Q: What does r2SCAN with HSE06 band edges give for Al$_\text{Si}$ in Cu$_{2}$ZnSiTe$_{2}$S$_{2}$ in C2, no. 5?
A: The (−/0) defect level above the top of the valence band is 0.08 eV and the (−/0) defect level below the bottom of the conduction band is 1.70 eV.

Task: estimate the DFT-r2SCAN result for RbLaIn$_{2}$I$_{6}$ in R3, no. 146.
Answer: lowest optical phonon frequency at Γ (imaginary shown as negative) 22.96 1/cm, ⟨ε$_{∞}$⟩ 3.998 and isotropically averaged refractive index n(λ → ∞) 2.000

Task: estimate the DFT-r2SCAN result for Ti$_{4}$NbCo$_{5}$ in P4/mmm, no. 123.
Answer: net magnetization 0.55 μ_B/atom

Q: What does DFT-r2SCAN give for Ti2Rh3Ir3 in Pmmm?
A: The EFG tensor eigenvalue V$_{zz}$ for Ti is 0.56 ×10²¹ V/m², the titanium electric field gradient (EFG) asymmetry parameter is 0.97, the magnitude of C$_{Q}$(Ti) is 3.33 MHz and the position of the highest-frequency peak in the titanium NQR spectrum is 0.642 MHz.

Q: What does DFT-HSE06 give for Y$_{2}$In$_{3}$Al$_{3}$ in Pmmm, no. 47 (remark: doubtful: the k-mesh, or the interpolation on it, may be too coarse)?
A: The electronic density of states near the Fermi level (within about 0.2 eV) is 0.378 states/eV per atom.

Task: estimate the DFT-r2SCAN result for CaTaNbIr$_{2}$ in I$\bar{4}$m2, no. 119 (remark: metallic, and in good metals electrons carry most of the heat).
Answer: K/G 2.82, speed of sound (longitudinal) 4.58 km s⁻¹, sound velocity v$_{T}$ (shear mode) 2.24 km s⁻¹, average sound speed v$_{avg}$ 2.52 km s⁻¹, T$_{Debye}$ 274 K and theoretical minimum κ$_{L}$ 0.67 W m-1 K-1

Q: What does DFT-r2SCAN give for LuCoIr2B2 in Cmmm?
A: The Ir 5d electron count per atom (filled states) is 7.8, the DOS-weighted average of E − E$_{F}$ over occupied Ir 5d states is -3.92 eV, the B 2p electron count per atom (filled states) is 2.6 and the DOS-weighted average of E − E$_{F}$ over occupied B 2p states is -4.88 eV.

Task: estimate the r2SCAN+U result for CaFe$_{3}$(CO$_{3}$)$_{4}$ in R3, no. 146.
Answer: average volume of calcium atoms by Bader partitioning 12.1 Å3, average volume of iron atoms by Bader partitioning 9.8 Å3, average volume of carbon atoms by Bader partitioning 3.0 Å3 and average volume of oxygen atoms by Bader partitioning 13.2 Å3

Q: What does DFT-r2SCAN give for SrCa$_{2}$Ni in C2/m, no. 12 (remark: metallic, and in good metals electrons carry most of the heat)?
A: The K/G is 1.92, the speed of sound (longitudinal) is 3.57 km s⁻¹, the sound velocity v$_{T}$ (shear mode) is 1.98 km s⁻¹, the average sound speed v$_{avg}$ is 2.20 km s⁻¹, the T$_{Debye}$ is 203 K and the theoretical minimum κ$_{L}$ is 0.40 W m-1 K-1.

Task: estimate the DFT-r2SCAN result for RuSbTe in P2$_{1}$, no. 4.
Answer: C44 76.1 GPa, C55 66.9 GPa, C66 91.8 GPa, C15 7.7 GPa, C25 -13.8 GPa and C35 -20.2 GPa

Task: estimate the MACE-MPA-0 (machine-learned potential) result for Y$_{3}$FeIn$_{5}$ in P$\bar{6}$2m, no. 189 (remark: not the ground state).
Answer: E$_{form}$ -0.35 eV/atom

Task: estimate the DFT-PBEsol result for TaW$_{3}$CN$_{3}$ in Pmm2, no. 25 (remark: without LO-TO splitting).
Answer: highest Γ-point phonon frequency 671 1/cm

Task: estimate the r2SCAN + SOC result for PtS$_{4}$F in P$\bar{1}$, no. 2.
Answer: ratio of electrical conductivity to relaxation time at 900 K without doping 8.5e-05 ×10¹⁸ per Ω m s

Task: estimate the DFT-r2SCAN result for Ba$_{2}$CaPd$_{4}$Sn$_{3}$ in P$\bar{4}$m2, no. 115.
Answer: wavelength of the reflectance dip 500 nm and reflectivity at the dip 33 %

Q: What does PBEsol+SOC give for Fe$_{6}$Al$_{2}$O in Fm$\bar{3}$m, no. 225?
A: The electronic density of states near the Fermi level (within about 0.2 eV) is 1.202 states/eV per atom, the maximum local spin moment is 1.334 μ_B and the maximum absolute m$_{orb}$ over all atomic sites is 0.064 μ_B.

Q: What does Boltzmann equation in the hybrid HSE06+D3 give for Sn$_{2}$O$_{3}$ (tin sesquioxide) in R$\bar{3}$, no. 148 (remark: relaxed again to a c axis 12% shorter than its try's)?
A: The ratio of coherences' conductivity κ$_{C}$ to total lattice thermal conductivity at room temperature (Boltzmann equation, HSE06) is 1.10 %, the mean frequency-normalised phonon linewidth at room temperature from HSE06 Boltzmann transport is 1.07 % and the directionally averaged HSE06 κ$_{L}$ at room temperature is 18.8 W m-1 K-1.

Q: What does DFT-r2SCAN give for AlGaNAs in Pmm2, no. 25 (ordered, space group Pmm2, 22% unlike pairs)?
A: The atomic volume is 16.0 Å³/atom.

Q: What does r2SCAN+rVV10 give for C$_{10}$H$_{16}$CdN$_{2}$O$_{4}$S$_{4}$ in P$\bar{1}$, no. 2?
A: The computed energy band gap is 4.55 eV.

Q: What does DFT-r2SCAN give for YbP$_{5}$O$_{14}$ in C2/c, no. 15?
A: The net magnetization is 0.05 μ_B/atom.

Task: estimate the WC result for B2 MnPd (under biaxial strain of +2.4% in the (001) plane) (remark: not the ground state; doubtful).
Answer: strain energy per atom -2.828 meV atom⁻¹

Task: estimate the r2SCANh result for Y7Sc4AlN12 in P3m1.
Answer: crystallographic density D$_{x}$ 5.24 g cm⁻³

Task: estimate the a dielectric-dependent hybrid + SOC result for the β-Al$_{1.25}$In$_{0.5}$Ga$_{0.25}$O$_{3}$/β-AlGaO$_{3}$ interface, pseudomorphic on β-Ga$_{2}$O$_{3}$(001).
Answer: conduction band offset E$_{c}$(β-AlGaO$_{3}$) − E$_{c}$(β-Al$_{1.25}$In$_{0.5}$Ga$_{0.25}$O$_{3}$) 0.444 eV, computed band gap E$_{g}$ of β-Al$_{1.25}$In$_{0.5}$Ga$_{0.25}$O$_{3}$ 5.597 eV and computed band gap E$_{g}$ of β-AlGaO$_{3}$ 6.044 eV

Q: What does r2SCAN shifted to the HSE06 gap give for K$_{5}$AmO$_{6}$ in C2/m, no. 12?
A: The computed absorption onset relative to the band gap is 0.05 eV, the photon energy hν at the 10 per micron onset of direct absorption is 3.01 eV, the α$_{dir}$(589 nm) is 0.00 per μm and the ideal solar cell efficiency for a 0.5 μm thick absorber with direct absorption only is 6.6 %.

Task: estimate the DFT-r2SCAN result for EuMg$_{3}$SiN$_{4}$ in I4$_{1}$/a, no. 88.
Answer: electron effective mass 0.68 mₑ